DFT results

According to AM05, rhombohedral gallium antimonide (GaSb) in No. 166 has a unit cell volume (hexagonal axes, Z = 6) of 347.8 Å³. According to MACE-MPA-0 (machine-learned potential), monoclinic Co2PdPtSiGe3 in No. 6 has a volume of the unit cell (8 atoms) of 116.1 Å³. At the r²SCAN level, trigonal ordered Mg0.25Hg0.75Se0.5Te0.5 in No. 156 shows a unit cell volume (8 atoms) of 257.1 Å³. At the r2SCAN+rVV10 level, Zr2SnTiO8 in I-42m shows a volume of the conventional unit cell of 262.3 Å³ and a number of formula units Z of 2. At the AM05 level, trigonal TiZrAs2 in No. 164 shows a unit cell volume of 147.2 Å³ and a number of formula units Z of 2. According to r2SCAN+rVV10, monoclinic Hf3Sr2S8 in No. 12 has a cell volume (Z = 2) of 655.7 Å³. According to r²SCAN, rhombohedral Nb2Au3Cu3Te8 in No. 160 has a cell volume (hexagonal axes, 48 atoms) of 1377 Å³. According to GGA-PBE, trigonal Ni9PtFeMn in No. 156 has a cell volume of 139.3 Å³ and a number of formula units Z of 1. According to r2SCAN+U, monoclinic Ca3Ni3As4O16 in No. 14 has a cell volume V of 687.4 Å³, a number of atoms in the cell of 52 and a volume per atom of 13.22 Å³. At the r²SCAN level, triclinic K2Fe2Si2O9 in No. 2 shows a unit cell volume (Z = 1) of 232.9 Å³. At the PET-OMat-S (machine-learned potential) level, CsVSSe2 in P-1 shows a unit-cell volume (10 atoms) of 312.9 Å³. According to r²SCAN, triclinic MgPbB2O5 in No. 2 has a conventional cell volume of 207.7 Å³, a number of atoms in the cell of 18 and a volume per atom of 11.54 Å³.